Computed values

formula, symmetry, theory, remark, result
Ga5Ni4, C2/m, DFT-PBE, -, net moment 0.00 μB/formula unit
RbNH2SO3, Pbca, DFT (r2SCAN), -, magnetic moment 0.00 μB/formula unit
Hg4Hf6C5, R-3m, DFT (r2SCAN), -, total spin moment 0.00 μB per formula unit
Ni5Fe3, Amm2, DFT-PBEsol, another spin order may be lower, total magnetic moment 10.60 μB/formula unit
AuSr2P, Fm-3m, r2SCAN+rVV10, -, total moment μ_tot 0.00 μB per formula unit
Ir2Mn3CrTi6, Amm2, hybrid DFT (HSE06), another spin order may be lower, total moment μ_tot 2.75 μB per formula unit
Be5W2B4, Fmmm, DFT-PBEsol, -, magnetic moment 0.00 μB per formula unit
GdOBr, P4/nmm, DFT-PBEsol, other calculations of this phase find no net moment, net magnetic moment per f.u. 7.00 Bohr magnetons
Bi11Zn6Mg9Pm, P1, DFT (r2SCAN), 4f moments left out, total magnetic moment 0.00 μB/formula unit
CsK2Sb, Fm-3m, r2SCAN+rVV10, -, magnetic moment 0.00 μB per formula unit
Cu2Ni9Fe, P4/mmm, WC, -, net moment 7.36 μB/formula unit
V2MnIr2CuGa2, P-4m2, DFT (r2SCAN), -, magnetic moment per formula unit 0.00 μB
VLi6Se4Br3, R3, DFT (r2SCAN), -, magnetic moment 0.00 μB per formula unit
VMg5O6, C2/m, DFT (r2SCAN), -, magnetic moment 0.00 μB per formula unit
Mn4V3SrO12, R-3, PBE+U, another spin order may be lower, total spin moment 21.0 μB/formula unit
AlZnTa8, P4/mmm, DFT (r2SCAN), -, total moment μ_tot 0.00 μB per formula unit
La5Li4Se7, P-3m1, r2SCAN+rVV10, -, net magnetic moment per f.u. 0.00 Bohr magnetons
Ga2Ba3N4, Pnna, r2SCAN+rVV10, -, net magnetic moment 0.00 μB per formula unit
BP4S3I3, P21/m, r2SCAN+D4, -, total magnetic moment 0.00 μB per formula unit
Al3InP4, Pmn21, DFT (r2SCAN), -, total moment μ_tot 0.00 μB per formula unit
In3DyO6, Ia-3, DFT (r2SCAN), 4f moments left out, total magnetic moment 0.00 μB/formula unit
OsCs2Cl6, Fm-3m, DFT (LDA), -, magnetic moment 2.00 μB per formula unit
HfCrCN, Cm, revTPSS, -, net magnetic moment 0.00 μB/formula unit
CuAlP2Se6, R3, vdW-DF-cx, -, net magnetic moment per f.u. 0.00 Bohr magnetons